Computed values

With r2SCAN+rVV10 shifted to the HSE06 gap, we obtain for K2AgP (Cmcm, No. 63) a refractive index at long wavelengths of 2.52, an electronic permittivity of 6.34, a refractive index at 589 nm of 3.08, a birefringence at long wavelengths of 0.446, a birefringence at 589 nm of 0.968 and an onset of direct absorption at 1 per μm of 2.20 eV.
With r2SCAN shifted to the HSE06 gap, we obtain for Rb2Hg(SeO3)2 (R-3m) a refractive index at long wavelengths of 1.83, an electronic permittivity of 3.34, a refractive index at 589 nm of 1.86, a birefringence at long wavelengths of 0.131, a birefringence at 589 nm of 0.144 and a Abbe number of 31.
Calculations on C5H13N3O4S (P-1, No. 2) with r2SCAN+rVV10 shifted to the HSE06 gap yield a refractive index at long wavelengths of 1.72, an electronic permittivity of 2.95, a refractive index at 589 nm of 1.76, a birefringence at long wavelengths of 0.321, a birefringence at 589 nm of 0.361 and a Abbe number of 24.
With r2SCAN+rVV10 shifted to the HSE06 gap, we obtain for BN2H7 (Pbcn) a refractive index at long wavelengths of 1.58, an electronic permittivity of 2.51, a refractive index at 589 nm of 1.60, a birefringence at long wavelengths of 0.046, a birefringence at 589 nm of 0.049 and a Abbe number of 60.
Calculations on Sr3Cr2O8 (P-1, No. 2) with r2SCAN+U shifted to the HSE06 gap yield a refractive index at long wavelengths of 2.02, an electronic permittivity of 4.07, a refractive index at 589 nm of 2.20, a birefringence at long wavelengths of 0.045, a birefringence at 589 nm of 0.090 and an onset of direct absorption at 1 per μm of 2.30 eV.
With r2SCAN+U shifted to the HSE06 gap, we obtain for Sr2CoSbO6 (I4/mmm, No. 139) a refractive index at long wavelengths of 2.09, an electronic permittivity of 4.37, a refractive index at 589 nm of 2.20, a birefringence at long wavelengths of 0.200, a birefringence at 589 nm of 0.277 and a Abbe number of 11.
With r2SCAN+U shifted to the HSE06 gap, we obtain for Fr3CeF6 (C2/m, No. 12) a refractive index at long wavelengths of 1.52, an electronic permittivity of 2.30, a refractive index at 589 nm of 1.53, a birefringence at long wavelengths of 0.003, a birefringence at 589 nm of 0.003 and a Abbe number of 73.
With r2SCAN shifted to the HSE06 gap, we obtain for KReO4 (potassium tetraoxorhenate(VII)) (I41/a, No. 88) a refractive index at long wavelengths of 1.83, an electronic permittivity of 3.35, a refractive index at 589 nm of 1.87, a birefringence at long wavelengths of 0.004, a birefringence at 589 nm of 0.004 and a Abbe number of 31. When it is measured, the refractive index is 1.643 (tetragonal, at 589 nm).
With r2SCAN+rVV10 shifted to the HSE06 gap, we obtain for C4H4CuN3O3 (Pnma, No. 62) a refractive index at long wavelengths of 1.97, an electronic permittivity of 3.89, a refractive index at 589 nm of 2.22, a birefringence at long wavelengths of 0.513, a birefringence at 589 nm of 0.920 and an onset of direct absorption at 1 per μm of 2.42 eV.
Calculations on Rb2VF5 (P4/mmm) with r2SCAN+U shifted to the HSE06 gap yield a refractive index at long wavelengths of 1.43, an electronic permittivity of 2.04, a refractive index at 589 nm of 1.44, a birefringence at long wavelengths of 0.030, a birefringence at 589 nm of 0.032 and a Abbe number of 78.
Calculations on Bi2Cu2O2TeSe (P4mm, No. 99) with r2SCAN shifted to the HSE06 gap yield a refractive index at long wavelengths of 3.59, an electronic permittivity of 12.9, a refractive index at 589 nm of 4.54, a birefringence at long wavelengths of 0.163, a birefringence at 589 nm of 0.015 and an onset of direct absorption at 1 per μm of 0.93 eV.
With r2SCAN+rVV10 shifted to the HSE06 gap, we obtain for AgPb2Br5 (C2/c, No. 15) a refractive index at long wavelengths of 2.32, an electronic permittivity of 5.39, a refractive index at 589 nm of 2.44, a birefringence at long wavelengths of 0.069, a birefringence at 589 nm of 0.087 and a Abbe number of 14.
Calculations on SrMnF6 (R-3m) with r2SCAN+U shifted to the HSE06 gap yield a refractive index at long wavelengths of 1.64, an electronic permittivity of 2.68, a refractive index at 589 nm of 1.66, a birefringence at long wavelengths of 0.043, a birefringence at 589 nm of 0.045 and a Abbe number of 40.
Calculations on TlSr2NbO6 (P21/c, No. 14) with r2SCAN shifted to the HSE06 gap yield a refractive index at long wavelengths of 2.14, an electronic permittivity of 4.58, a refractive index at 589 nm of 2.21, a birefringence at long wavelengths of 0.010, a birefringence at 589 nm of 0.012 and a Abbe number of 21.
With r2SCAN shifted to the HSE06 gap, we obtain for KAgGeF6 (P312, No. 149) a refractive index at long wavelengths of 1.42, an electronic permittivity of 2.00, a refractive index at 589 nm of 1.42, a birefringence at long wavelengths of 0.011, a birefringence at 589 nm of 0.011 and a Abbe number of 84.
With r2SCAN+rVV10 shifted to the HSE06 gap, we obtain for TlCu2Br3 (Cmcm) a refractive index at long wavelengths of 2.14, an electronic permittivity of 4.59, a refractive index at 589 nm of 2.23, a birefringence at long wavelengths of 0.084, a birefringence at 589 nm of 0.105 and a Abbe number of 17.
With r2SCAN shifted to the HSE06 gap, we obtain for CaAuF6 (P-1) a refractive index at long wavelengths of 1.89, an electronic permittivity of 3.57, a refractive index at 589 nm of 2.24, a birefringence at long wavelengths of 0.564, a birefringence at 589 nm of 1.295 and an onset of direct absorption at 1 per μm of 2.52 eV.
Calculations on BaSr2Po3 (P-3m1, No. 164) with r2SCAN shifted to the HSE06 gap + SOC yield a refractive index at long wavelengths of 2.59, an electronic permittivity of 6.72, a refractive index at 589 nm of 3.18, a birefringence at long wavelengths of 0.006, a birefringence at 589 nm of 0.026 and an onset of direct absorption at 1 per μm of 1.82 eV.
With r2SCAN+rVV10 shifted to the HSE06 gap, we obtain for Tc2SeS3 (P-1, No. 2) a refractive index at long wavelengths of 3.67, an electronic permittivity of 13.4, a refractive index at 589 nm of 4.67, a birefringence at long wavelengths of 0.995, a birefringence at 589 nm of 2.107 and an onset of direct absorption at 1 per μm of 1.43 eV.
Calculations on CsRbPb2As2 (P3m1, No. 156) with r2SCAN+rVV10 shifted to the HSE06 gap yield a refractive index at long wavelengths of 3.27, an electronic permittivity of 10.7, a refractive index at 589 nm of 3.62, a birefringence at long wavelengths of 0.442, a birefringence at 589 nm of 1.057 and an onset of direct absorption at 1 per μm of 0.87 eV.
With r2SCAN shifted to the HSE06 gap, we obtain for NaCaYCdF8 (I-4m2, No. 119) a refractive index at long wavelengths of 1.49, an electronic permittivity of 2.22, a refractive index at 589 nm of 1.50, a birefringence at long wavelengths of 0.004, a birefringence at 589 nm of 0.004 and a Abbe number of 91.
With r2SCAN shifted to the HSE06 gap, we obtain for TlPuVO6 (C2, No. 5) a refractive index at long wavelengths of 2.00, an electronic permittivity of 4.00, a refractive index at 589 nm of 2.08, a birefringence at long wavelengths of 0.185, a birefringence at 589 nm of 0.178 and an onset of direct absorption at 1 per μm of 2.81 eV.
With r2SCAN shifted to the HSE06 gap, we obtain for Fr2EuP2O7 (C2/c, No. 15) a refractive index at long wavelengths of 1.67, an electronic permittivity of 2.79, a refractive index at 589 nm of 1.69, a birefringence at long wavelengths of 0.022, a birefringence at 589 nm of 0.021 and an onset of direct absorption at 1 per μm of 3.70 eV.
Calculations on LaAlSe3 (C2/m, No. 12) with r2SCAN+rVV10 shifted to the HSE06 gap yield a refractive index at long wavelengths of 2.59, an electronic permittivity of 6.71, a refractive index at 589 nm of 2.79, a birefringence at long wavelengths of 0.084, a birefringence at 589 nm of 0.096 and an onset of direct absorption at 1 per μm of 2.90 eV.
With r2SCAN+rVV10 shifted to the HSE06 gap, we obtain for C5H11CuNO7S (P21, No. 4) a refractive index at long wavelengths of 1.66, an electronic permittivity of 2.74, a refractive index at 589 nm of 1.68, a birefringence at long wavelengths of 0.050, a birefringence at 589 nm of 0.056 and a Abbe number of 40.
Calculations on GdCrBr6 (C2) with r2SCAN+U+rVV10 shifted to the HSE06 gap yield a refractive index at long wavelengths of 2.00, an electronic permittivity of 4.01, a refractive index at 589 nm of 2.09, a birefringence at long wavelengths of 0.046, a birefringence at 589 nm of 0.055 and a Abbe number of 15.
Calculations on BaTaF7 (P21/m, No. 11) with r2SCAN shifted to the HSE06 gap yield a refractive index at long wavelengths of 1.55, an electronic permittivity of 2.41, a refractive index at 589 nm of 1.56, a birefringence at long wavelengths of 0.013, a birefringence at 589 nm of 0.014 and a Abbe number of 80.
Calculations on Sr4TiN4 (P-1) with r2SCAN shifted to the HSE06 gap yield a refractive index at long wavelengths of 2.38, an electronic permittivity of 5.69, a refractive index at 589 nm of 2.62, a birefringence at long wavelengths of 0.073, a birefringence at 589 nm of 0.151 and an onset of direct absorption at 1 per μm of 2.34 eV.
Calculations on RbMgH3 (rubidium magnesium hydride) (R-3m, No. 166) with r2SCAN shifted to the HSE06 gap yield a refractive index at long wavelengths of 1.74, an electronic permittivity of 3.01, a refractive index at 589 nm of 1.78, a birefringence at long wavelengths of 0.013, a birefringence at 589 nm of 0.016 and a Abbe number of 25.
With r2SCAN+U shifted to the HSE06 gap, we obtain for Ra3Fe3TaSi2O14 (P321) a refractive index at long wavelengths of 1.87, an electronic permittivity of 3.51, a refractive index at 589 nm of 1.91, a birefringence at long wavelengths of 0.056, a birefringence at 589 nm of 0.065 and a Abbe number of 28.
With r2SCAN shifted to the HSE06 gap, we obtain for PrC6N9 (Cmcm, No. 63) a refractive index at long wavelengths of 1.79, an electronic permittivity of 3.21, a refractive index at 589 nm of 1.83, a birefringence at long wavelengths of 0.576, a birefringence at 589 nm of 0.624 and a Abbe number of 30.
With r2SCAN+rVV10 shifted to the HSE06 gap, we obtain for ReIn2H5 (I4mm, No. 107) a refractive index at long wavelengths of 2.75, an electronic permittivity of 7.55, a refractive index at 589 nm of 3.26, a birefringence at long wavelengths of 0.484, a birefringence at 589 nm of 0.939 and an onset of direct absorption at 1 per μm of 2.12 eV.